Simulation summary

AlB2N2P (I-4m2) was studied in r²SCAN, where its cell volume equals 112.2 Å³ and its number of atoms in the cell equals 12.